| compound | symmetry | case | theory | result |
|---|---|---|---|---|
| Al2BaHg2Mg | P-3m1 | - | DFT-r2SCAN | softest optical mode frequency at q = 0 (negative if unstable) 35.19 cm⁻¹ |
| kermesite (antimony oxysulfide) | P-1 | nitrogen incorporated on the oxygen sublattice, Wyckoff site 2i, x = 0.07, y = 0.91, z = 0.07 | r2SCAN+rVV10 with HSE06 band edges | ZPL of the conduction-band-to-defect transition (initial charge state 0) 1.44 eV; lattice relaxation energy for electron capture by the 0 charge state 0.30 eV; average vibrational quantum for electron capture by a centre of charge 0 41 meV; lower bound to the Huang-Rhys S factor for electron capture at a centre in charge state 0 7.5; vertical emission energy for radiative electron capture by the 0 state 1.13 eV |
| O10Te4Zn2 | Pnma | - | DFT-r2SCAN | average volume per atom 14.7 Å³ per atom |
| AlGaS2Se | Cm | - | PET-OMAD-S (machine-learned potential) | B_0 31 GPa |
| AlFe3Sc2 | P63/mmc | - | phonons alone in PBEsol, with the spins held in order, at 300 K | phonon-limited electron MFP at room temperature 2.8 nm; resistivity due to electron-phonon scattering at room temperature 118.49 μΩ cm |
| F5NaORb2Zr | I4mm | neutral sodium on the rubidium site, vs. pure elements, 30 atoms/cell | MS1 | ΔE_f 0.63 eV |
| Ag4La3Zn2 | C2/m | - | DFT-r2SCAN | Drude plasma frequency 3.82 eV; root-mean-square Fermi velocity 4.35 ×10⁵ m/s; resistivity–mean free path product (ρλ) 16.5 ×10⁻¹⁶ Ω m²; minimum plasma energy ħω_p 3.15 eV; ħω_p (max) 4.23 eV; resistivity scaling figure of merit ρλ for the best axis 13.9 ×10⁻¹⁶ Ω m² |
| Ba2CoO2Te2Zn | P3m1 | - | r2SCAN+rVV10 shifted to the HSE06 gap | calculated absorption onset relative to the band gap 0.28 eV; optical absorption edge at 10 μm⁻¹ (direct transitions only) 3.38 eV; direct contribution to the absorption coefficient at 589 nm 0.00 per μm; maximum theoretical PV efficiency for a 0.5-micrometer-thick absorber (direct absorption only) 8.2 % |